Calculated properties

P-4m2 InGaAs2(100) [zincblende (110)] on F-43m InAs(110) was studied in r²SCAN+rVV10, where its interfacial separation energy per unit area equals 1.46 J/m^2, its smallest atom-to-atom distance between the two slabs equals 2.47 Å and its interfacial dipole step Δ_dip equals 0.19 eV.
Nb₂C (011̄2) covered by La (001) was studied in r²SCAN+rVV10, where its interfacial cleavage energy equals 2.74 J/m^2, its work of adhesion Wad (at most 2γ_metal) equals 1.68 J/m^2, its angle of contact equals 0 degrees and its interface spacing equals 2.01 Å.
HfMo₂ (100) on a Cd₂GeAs₄ (001) substrate was studied in r²SCAN+rVV10 (remark: this method failed a lab check: work of separation), where its work of separation (WoS) equals 3.20 J/m^2.
SnO₂ (110) covered by Fe (110) was studied in r²SCAN+rVV10 (remark: this method failed a lab check: a work of adhesion's change between two substrates), where its interfacial cleavage energy equals 2.40 J/m^2, its work of adhesion Wad (at most 2γ_metal) equals 2.40 J/m^2 and its angle of contact equals 99 degrees.
Within r²SCAN+rVV10, BeO (101̄0) on a MgSiAs₂ (110) substrate is found to have a work of separation (WoS) of 0.971 J/m^2, a shortest nearest-neighbour distance across the interface of 1.82 Å and an interface dipole (ID) of -0.870 eV.
Within r²SCAN+rVV10, V₂AlC (0001) on a SiGe (110) substrate (remark: this method failed a lab check: work of separation) is found to have a work of separation (WoS) of 3.80 J/m^2.
Within r²SCAN+rVV10, Sm (0001) on a TaAs₂ (100) substrate, fit 2 is found to have a work of separation (WoS) of 3.22 J/m^2, a shortest nearest-neighbour distance across the interface of 2.75 Å and a contact potential difference (CPD) of -1.62 eV.
Ti₂N (110) on a Ti₅Si₄ (100) substrate was studied in r²SCAN+rVV10, where its work of separation (WoS) equals 3.80 J/m^2, its shortest nearest-neighbour distance across the interface equals 2.45 Å and its contact potential difference (CPD) equals -0.38 eV.
R-3m NaYS2(0001) on P-1 In4Sn3O12(001) was studied in r²SCAN+rVV10, where its work of separation (WoS) equals 0.866 J/m^2, its shortest nearest-neighbour distance across the interface equals 2.19 Å and its interface dipole (ID) equals -2.52 eV.
Within r²SCAN+rVV10, Pd₃S (001) on a TiO₂ (101) (I4₁/amd) substrate (remark: this method failed a lab check: work of separation) is found to have a work of separation (WoS) of 0.78 J/m^2.
Fd-3m MgCu2(100) on Fd-3m Si(100) was studied in r²SCAN+rVV10 (remark: this method failed a lab check: work of separation), where its work of separation (WoS) equals 2.39 J/m^2.
ZrSi₂ (021) on a TbTe (100) substrate was studied in r²SCAN+rVV10, where its work of separation (WoS) equals 1.49 J/m^2, its shortest nearest-neighbour distance across the interface equals 2.75 Å and its contact potential difference (CPD) equals 1.56 eV.
LiBr (100) on a KNdTe₂ (0001) substrate, fit 2 was studied in r²SCAN+rVV10, where its work of separation (WoS) equals 0.163 J/m^2, its shortest nearest-neighbour distance across the interface equals 3.35 Å and its interface dipole (ID) equals 0.398 eV.
Within r²SCAN+rVV10, Fm-3m HfO2(110) on Cmc21 Ge2ON2(110) is found to have a work of separation (WoS) of 2.20 J/m^2, a shortest nearest-neighbour distance across the interface of 1.78 Å and an interface dipole (ID) of -2.05 eV.
trigonal La₂O₃ (0001) on a SrGd₂O₄ (100) substrate, fit 2 was studied in r²SCAN+rVV10, where its work of separation (WoS) equals 1.04 J/m^2, its shortest nearest-neighbour distance across the interface equals 2.36 Å and its interface dipole (ID) equals 1.22 eV.
Nb₆C₅ (111̄) on a LiPb (101̄1) substrate was studied in r²SCAN+rVV10, where its work of separation (WoS) equals 2.13 J/m^2, its shortest nearest-neighbour distance across the interface equals 2.61 Å and its contact potential difference (CPD) equals -0.389 eV.